When RaMg2Sb2 (radium magnesium antimonide) (P-3m1, #164) is calculated with r2SCAN+rVV10, the mass per unit volume is 5.15 g/cm3 and the atomization energy per atom is 3.08 eV atom⁻¹.
When URuSb2 (P4/nmm) is calculated with r2SCAN, the mass per unit volume is 10.56 g/cm3, the signed distance to the hull of all other phases (positive above) is -16 meV per atom, the atomization energy per atom is 4.73 eV atom⁻¹ and the D(E_F) is 0.68 per eV per atom.
We ran PBEsol on CSi3 (R3m, #160) and found that its mass per unit volume is 2.825 g/cm3, its average distance from each atom to its closest neighbor is 2.012 Å, its lattice constant a is 3.295 Å, its c-axis length is 18.06 Å and its mean distance d_avg of the 4 nearest atoms from the C site is 1.962 Å.
We ran PBEsol on In2NP (P-4m2, #115) and found that its mass per unit volume is 5.694 g/cm3, its average distance from each atom to its closest neighbor is 2.294 Å, its lattice constant a is 3.846 Å, its c-axis length is 5.414 Å and its mean distance d_avg of the 4 nearest atoms from the In site is 2.359 Å.
When Ti3Ir (Cccm) (no spin) is calculated with PBE, the mass per unit volume is 8.83 g/cm3, the atomization energy per atom is 6.37 eV atom⁻¹ and the D(E_F) is 1.37 per eV per atom.
We ran r2SCAN on Sc3TcAl3Ge2 (scandium technetium aluminum germanide) (P-62m, #189) and found that its mass per unit volume is 4.81 g/cm3, its atomization energy per atom is 4.82 eV atom⁻¹ and its D(E_F) is 0.419 per eV per atom.
We ran r2SCAN on PtSn2O6 (Pnnm) and found that its mass per unit volume is 7.38 g/cm3, its signed distance to the hull of all other phases (positive above) is 75 meV per atom and its atomization energy per atom is 4.63 eV atom⁻¹.
When the Sc-Mn-Ga compound ScMnGa (P4/nmm, #129) is calculated with r2SCAN, the mass per unit volume is 5.22 g/cm3, the atomization energy per atom is 3.84 eV atom⁻¹ and the D(E_F) is 0.49 per eV per atom.
When the Li-Ni-Ga compound LiNiGa2 (Fm-3m, #225) is calculated with PBE, the mass per unit volume is 6.56 g/cm3, the signed distance to the hull of all other phases (positive above) is -8 meV per atom, the atomization energy per atom is 3.28 eV atom⁻¹ and the D(E_F) is 0.26 per eV per atom.
We ran r2SCAN on the Th-Ir-Sn compound ThIrSn (P-62m, #189) and found that its mass per unit volume is 13.23 g/cm3, its atomization energy per atom is 6.38 eV atom⁻¹ and its D(E_F) is 0.21 per eV per atom.
We ran r2SCAN on CuMo3S4 (P-1) and found that its mass per unit volume is 5.82 g/cm3, its signed distance to the hull of all other phases (positive above) is 24 meV per atom, its atomization energy per atom is 4.78 eV atom⁻¹ and its D(E_F) is 0.61 per eV per atom. Experimentally, CuMo3S4 (rhombohedral Chevrel phase, R-3) has a density of 5.82 g/cm³.
We ran PBE on Sc3V2Si4 (scandium vanadium silicide) (P21/c, #14) and found that its mass per unit volume is 3.98 g/cm3, its atomization energy per atom is 5.30 eV atom⁻¹ and its D(E_F) is 0.76 per eV per atom.
We ran r2SCAN on MgBeF4 (magnesium beryllium fluoride) (Cmcm, #63) and found that its mass per unit volume is 2.87 g/cm3, its signed distance to the hull of all other phases (positive above) is 35 meV per atom and its atomization energy per atom is 5.14 eV atom⁻¹.
We ran r2SCAN+rVV10 on CaLa3SnSe3 (calcium lanthanum tin selenide) (Pm-3m, #221) and found that its mass per unit volume is 5.64 g/cm3, its atomization energy per atom is 5.24 eV atom⁻¹ and its D(E_F) is 0.32 per eV per atom.
When Y2TcH5 (yttrium technetium hydride) (I4mm, #107) is calculated with r2SCAN, the mass per unit volume is 5.21 g/cm3, the signed distance to the hull of all other phases (positive above) is 33 meV per atom, the atomization energy per atom is 3.90 eV atom⁻¹ and the D(E_F) is 0.05 per eV per atom.
We ran r2SCAN on MgPtH6 (magnesium platinum hydride) (Fm-3m, #225) and found that its mass per unit volume is 4.29 g/cm3, its signed distance to the hull of all other phases (positive above) is 123 meV per atom and its atomization energy per atom is 2.78 eV atom⁻¹.
When SrLu2O7B2 (Amm2, #38) is calculated with r2SCAN, the mass per unit volume is 6.14 g/cm3, the signed distance to the hull of all other phases (positive above) is 205 meV per atom and the atomization energy per atom is 6.69 eV atom⁻¹.
We ran r2SCAN+rVV10 on Ho3ScS6 (holmium scandium sulfide) (R3, #146) and found that its mass per unit volume is 5.13 g/cm3 and its signed distance to the hull of all other phases (positive above) is 38 meV per atom.
When Ag2ZnSiO4 (P42/nnm) is calculated with r2SCAN, the mass per unit volume is 5.56 g/cm3 and the atomization energy per atom is 4.48 eV atom⁻¹.
We ran r2SCAN on Hg (Pm-3m, #221) and found that its mass per unit volume is 12.25 g/cm3, its atomization energy per atom is 0.46 eV atom⁻¹ and its D(E_F) is 0.297 per eV per atom. Measurements on Hg (rhombohedral, R-3m) find a density of 14.26 g/cm³. Measurements on Hg (α, rhombohedral, R-3m) find a cohesive energy of 0.67 eV per atom.
When the Pm-Tl-In compound PmTl6In (P4/mmm, #123) is calculated with r2SCAN, the mass per unit volume is 10.81 g/cm3, the signed distance to the hull of all other phases (positive above) is 75 meV per atom and the D(E_F) is 0.53 per eV per atom.
When MnS (manganese sulfide) (I4/mmm, #139) is calculated with r2SCAN, the mass per unit volume is 2.63 g/cm3 and the atomization energy per atom is 4.09 eV atom⁻¹. In experiments on MnS (Fm-3m), the density is 4 g/cm³ and the cohesive energy is 4.03 eV per atom.
We ran r2SCAN on the Ti-Re-Al compound Ti4ReAl3 (I4/mmm, #139) and found that its mass per unit volume is 6.07 g/cm3, its atomization energy per atom is 5.04 eV atom⁻¹ and its D(E_F) is 0.66 per eV per atom.
When H2O (P42nm, #102) is calculated with r2SCAN+rVV10, the mass per unit volume is 1.64 g/cm3, the signed distance to the hull of all other phases (positive above) is 6 meV per atom and the atomization energy per atom is 3.57 eV atom⁻¹. When H2O (ice Ih, P63/mmc) is measured, the density is 0.92 g/cm³ (273 K). When H2O (ice, P63/mmc) is measured, the cohesive energy is 977.22 kJ/mol (270 K, enthalpy of atomisation from thermochemical data).